Computed values

Within r2SCAN+U, Mn2CrCl6 (space group Pnnm) is found to have a volume of the conventional unit cell of 408.6 Å³, a number of atoms in the cell of 18 and a volume per atom of 22.70 Å³.

Ga₃In₂P₃TeSe₂ (space group Pmm2) was studied in MACE-MPA-0 (machine-learned potential), where its volume of the conventional unit cell equals 284.9 Å³, its number of atoms in the cell equals 11 and its volume per atom equals 25.90 Å³.